We ran SevenNet-l3i5 (machine-learned potential) on IrInO4 in I4_1md and found that its minimum optical phonon frequency ω_min at the Γ point (imaginary modes negative) is 87.29 cm^-1.

We ran PBEsol on NaAuS2 in Pmmm and found that its minimum optical phonon frequency ω_min at the Γ point (imaginary modes negative) is 46.79 cm^-1.

We ran PBEsol on Mg3Cd2ZnS6 in P-4m2 and found that its minimum optical phonon frequency ω_min at the Γ point (imaginary modes negative) is 41.52 cm^-1, its orientationally averaged electronic relative permittivity εr,∞ is 5.066, its orientation-averaged phonon thermal conductivity at 300 K is 8.234 W/mK, its κL (⊥ c, 300 K) is 9.643 W/mK, its κL along the c axis at 300 K is 5.418 W/mK and its mean κ_lat of the monoisotopic crystal at T = 300 K is 8.476 W/mK.

We ran HSE06 on SrFeIrP2 in I-4m2 and found that its minimum optical phonon frequency ω_min at the Γ point (imaginary modes negative) is 97.88 cm^-1.

We ran PET-OMat-S (machine-learned potential) on TiMoN in P4/mmm and found that its minimum optical phonon frequency ω_min at the Γ point (imaginary modes negative) is 214.4 cm^-1.

When MgYPt2 in Fm-3m is calculated with PBEsol, the minimum optical phonon frequency ω_min at the Γ point (imaginary modes negative) is 70.68 cm^-1.

We ran PET-OMat-S (machine-learned potential) on In4Al2PSb5 in P3m1 (+3% biaxial strain in the (0001) plane) and found that its minimum optical phonon frequency ω_min at the Γ point (imaginary modes negative) is 24.05 cm^-1.

We ran PBEsol on GaAl5P5As in Cm (at 2 GPa) and found that its minimum optical phonon frequency ω_min at the Γ point (imaginary modes negative) is 76.38 cm^-1, its orientationally averaged electronic relative permittivity εr,∞ is 8.838 and its mean long-wavelength refractive index is 2.973.

When SrCaO2 in P4/mmm (at 2 GPa) is calculated with PET-OMAD-S (machine-learned potential), the minimum optical phonon frequency ω_min at the Γ point (imaginary modes negative) is 133.1 cm^-1, the orientation-averaged phonon thermal conductivity at 300 K is 6.423 W/mK, the κL (⊥ c, 300 K) is 6.863 W/mK, the κL along the c axis at 300 K is 5.543 W/mK and the mean κ_lat of the monoisotopic crystal at T = 300 K is 6.449 W/mK.

When BaCu3O4 in Cmmm (+3% biaxial strain in the (010) plane, other dimensions held) is calculated with PET-OMat-S (machine-learned potential), the minimum optical phonon frequency ω_min at the Γ point (imaginary modes negative) is 81.67 cm^-1.

When In7N3Sb4 in R3 is calculated with PBEsol, the minimum optical phonon frequency ω_min at the Γ point (imaginary modes negative) is 39.46 cm^-1.

We ran LDA on alpha-nitrogen in Pa-3 (remark: doubtful: the result may have an error that comes from the set-up or the analysis) and found that its minimum optical phonon frequency ω_min at the Γ point (imaginary modes negative) is -42.10 cm^-1.

When Pt8SnGe in C2/m is calculated with MACE-MPA-0 (machine-learned potential), the minimum optical phonon frequency ω_min at the Γ point (imaginary modes negative) is 49.35 cm^-1.

When CsScS2O8 in P-3m1 (on the lattice of RbScS2O8) is calculated with r²SCAN, the minimum optical phonon frequency ω_min at the Γ point (imaginary modes negative) is -98.83 cm^-1, the orientationally averaged electronic relative permittivity εr,∞ is 2.589 and the mean long-wavelength refractive index is 1.609. When unstrained CsScS2O8 (trigonal, anhydrous alum type, P321) is measured, the refractive index is 1.56 (single crystal, at 589 nm, along c).

We ran LDA on LaZnSi in P-6m2 (+1% biaxial strain in the (0001) plane) and found that its minimum optical phonon frequency ω_min at the Γ point (imaginary modes negative) is 109.9 cm^-1.

When Al2Tl2TeSe3 in P3m1 is calculated with HSEsol, the minimum optical phonon frequency ω_min at the Γ point (imaginary modes negative) is 32.46 cm^-1.